Simulation summary

LDA predicts that intermetallic VFeCoAg [Pmmm] (remark: doubtful; another spin order may be lower) has a magnetic moment of 0.92 μB per formula unit.

r²SCAN gives hafnium tantalum titanium oxide (Hf2TaTiO8) [C222] (remark: another spin order may be lower) a magnetic moment of 1.00 μB per formula unit.

r²SCAN+rVV10 gives EuTiO3 [Pm-3m] (remark: in its own antiferromagnetic order) a magnetic moment of 0.00 μB per formula unit.

HSE predicts that FeCr2O4 [Fd-3m] has a magnetic moment of 2.00 μB per formula unit.

r²SCAN+D3 predicts that Eu9MgB20O41S2 [P63/m] has a magnetic moment of 57.00 μB per formula unit.

r²SCAN+rVV10 gives cesium manganese antimonide (CsMnSb) [P63/mmc] a magnetic moment of 0.00 μB per formula unit.

r²SCAN gives Ca1 O6 Pd2 Se1 [P21/c] a magnetic moment of 0.00 μB per formula unit.

PBEsol+SOC predicts that westerveldite (iron arsenide) (remark: not the ground state) has a magnetic moment of 0.47 μB per formula unit.

r²SCAN+rVV10 gives Tl2GeTeO6 [R3] a magnetic moment of 0.00 μB per formula unit.

r²SCAN+rVV10 gives Cl1 F5 Ti2 [C2/m] a magnetic moment of 2.0 μB per formula unit.

r²SCAN predicts that TiVGaC [P-6m2] has a magnetic moment of 0.00 μB per formula unit.

HSE gives BaMn2As2 (barium manganese arsenide) [I4/mmm] a magnetic moment of 0.00 μB per formula unit.

GGA-PBE predicts that europium silver silicide (EuAg2Si2) [I4/mmm] has a magnetic moment of 0.00 μB per formula unit.

r²SCAN+rVV10 gives CaPdIn4 [Cmcm] a magnetic moment of 0.00 μB per formula unit.

r²SCAN gives WOs5B2 [P-6m2] a magnetic moment of 0.00 μB per formula unit.

HSE predicts that calcium lutetium oxide (CaLu2O4) [Fd-3m] has a magnetic moment of 0.00 μB per formula unit.

r²SCAN+rVV10 predicts that gallium aluminum arsenide (GaAlAs2) [R3m] has a magnetic moment of 0.00 μB per formula unit.

r²SCAN+rVV10 gives intermetallic Cs2BaSrBi2 [P4/nmm] a magnetic moment of 0.00 μB per formula unit.

r²SCAN predicts that chromium titanium tantalum carbide (CrTiTaC3) [Imm2] (remark: another spin order may be lower) has a magnetic moment of 2.36 μB per formula unit.

rev-vdW-DF2 gives Cl6 I1 Ta1 [C2] a magnetic moment of 0.00 μB per formula unit.

GGA-PBE gives copper vanadium antimonide (Cu3V2Sb4) [P63/mmc] a magnetic moment of 0.00 μB per formula unit.

r²SCAN+rVV10 predicts that Mg2SeS [P4/mmm] has a magnetic moment of 0.00 μB per formula unit.

r²SCAN+U predicts that copper nickel oxide (CuNi3O4) [I4/mmm] has a magnetic moment of 0.00 μB per formula unit.

GGA-PBEsol predicts that IrCo2Ni [P4/mmm] (remark: another spin order may be lower) has a magnetic moment of 4.32 μB per formula unit.

GGA-PBEsol gives intermetallic Ti6CoBi2 [P-62m] a magnetic moment of 0.00 μB per formula unit.

r²SCAN+rVV10 predicts that F31 K33 O1 [R3m] has a magnetic moment of 0.00 μB per formula unit.

r²SCAN predicts that intermetallic MgCu2Ag [P3] has a magnetic moment of 0.00 μB per formula unit.

r²SCAN predicts that Cu2 Ge1 S3 Te1 Zn1 [Cm] has a magnetic moment of 0.00 μB per formula unit.

r²SCAN gives microcline (KAlSi3O8) a magnetic moment of 0.00 μB per formula unit.

r²SCAN+rVV10 gives I3 Sb1 Se2 Sn2 [C2/m] a magnetic moment of 0.00 μB per formula unit.

r²SCAN predicts that intermetallic FeNi [Fd-3m] has a magnetic moment of 3.7 μB per formula unit.

vdW-DF gives magnesium nickel fluoride (MgNi3F8) [R-3m] a magnetic moment of 6.0 μB per formula unit.